At the r²SCAN level, Ga2Se2S in Cc, No. 9 shows a number of electrons in occupied 4s states per Ga atom of 1.0, a centre of gravity of the occupied Ga 4s states with respect to the top of the valence band of -7.61 eV, a number of electrons in occupied 4p states per Ga atom of 1.7, a number of electrons in occupied 4p states per Se atom of 4.4, a centre of gravity of the occupied Se 4p states with respect to the top of the valence band of -2.55 eV and a number of electrons in occupied 3p states per S atom of 4.5.
According to r²SCAN, Y6C3S2 in C2/m, No. 12 has a number of electrons in occupied 4d states per Y atom of 1.9, a number of electrons in occupied 2p states per C atom of 3.4, an occupied C 2p band center relative to the Fermi level of -1.89 eV, a number of electrons in occupied 3p states per S atom of 4.7 and an occupied S 3p band center relative to the Fermi level of -4.66 eV.
At the r²SCAN level, Ba5Cu2 in C2/c, No. 15 shows a number of electrons in occupied 5p states per Ba atom of 6.0, an occupied Ba 5p band center relative to the Fermi level of -14.49 eV, a number of electrons in occupied 3d states per Cu atom of 9.9 and an occupied Cu 3d band center relative to the Fermi level of -2.73 eV.
According to r²SCAN, CaAu6In2 in C2/m, No. 12 has a number of electrons in occupied 5d states per Au atom of 9.7, an occupied Au 5d band center relative to the Fermi level of -4.70 eV, a number of electrons in occupied 5s states per In atom of 1.4, an occupied In 5s band center relative to the Fermi level of -5.84 eV, a number of electrons in occupied 5p states per In atom of 2.4 and an occupied In 5p band center relative to the Fermi level of -3.82 eV.
According to r²SCAN, Ba3CdGe2O8 in P-3m1 has a number of electrons in occupied 4p states per Ge atom of 1.0, a centre of gravity of the occupied Ge 4p states with respect to the top of the valence band of -3.07 eV, a number of electrons in occupied 2p states per O atom of 5.2 and a centre of gravity of the occupied O 2p states with respect to the top of the valence band of -1.46 eV.
According to r²SCAN, CrNi5Sb in P4/mmm, No. 123 has a number of electrons in occupied 3d states per Cr atom of 5.1, an occupied Cr 3d band center relative to the Fermi level of -2.44 eV, a number of electrons in occupied 3d states per Ni atom of 8.9, an occupied Ni 3d band center relative to the Fermi level of -2.13 eV, a number of electrons in occupied 5s states per Sb atom of 1.7 and an occupied Sb 5s band center relative to the Fermi level of -10.36 eV.
According to r²SCAN+rVV10, Pt2AuBi4 in Fd-3m, No. 227 has a number of electrons in occupied 6p states per Bi atom of 3.1 and an occupied Bi 6p band center relative to the Fermi level of -2.96 eV.
According to r²SCAN, Fe6ZnGe6 in P6/mmm, No. 191 has a number of electrons in occupied 3d states per Fe atom of 6.8, an occupied Fe 3d band center relative to the Fermi level of -2.94 eV, a number of electrons in occupied 3d states per Zn atom of 10, an occupied Zn 3d band center relative to the Fermi level of -7.81 eV, a number of electrons in occupied 4s states per Ge atom of 1.5 and an occupied Ge 4s band center relative to the Fermi level of -9.21 eV.
According to r²SCAN+rVV10, Sr3BiI3 in Pm-3m has a number of electrons in occupied 6s states per Bi atom of 1.8, a centre of gravity of the occupied Bi 6s states with respect to the top of the valence band of -9.48 eV, a number of electrons in occupied 6p states per Bi atom of 5.1, a centre of gravity of the occupied Bi 6p states with respect to the top of the valence band of -0.84 eV, a number of electrons in occupied 5p states per I atom of 5.7 and a centre of gravity of the occupied I 5p states with respect to the top of the valence band of -3.58 eV.
At the r²SCAN+rVV10 level, C4H8CuN2O4 in P21/c, No. 14 shows a number of electrons in occupied 2p states per C atom of 2.2, a centre of gravity of the occupied C 2p states with respect to the top of the valence band of -6.30 eV, a number of electrons in occupied 2p states per O atom of 4.7 and a centre of gravity of the occupied O 2p states with respect to the top of the valence band of -4.07 eV.
According to r²SCAN+rVV10, La3GaN in Imma has a number of electrons in occupied 5d states per La atom of 1.9, an occupied La 5d band center relative to the Fermi level of -1.73 eV, a number of electrons in occupied 4f states per La atom of 0.2, an occupied La 4f band center relative to the Fermi level of -1.95 eV, a number of electrons in occupied 4s states per Ga atom of 1.3 and an occupied Ga 4s band center relative to the Fermi level of -5.59 eV.
According to r²SCAN, CaAu2Ga3 in C2/m, No. 12 has a number of electrons in occupied 5d states per Au atom of 9.6, an occupied Au 5d band center relative to the Fermi level of -5.21 eV, a number of electrons in occupied 4s states per Ga atom of 1.3, an occupied Ga 4s band center relative to the Fermi level of -6.24 eV, a number of electrons in occupied 4p states per Ga atom of 2.3 and an occupied Ga 4p band center relative to the Fermi level of -3.42 eV.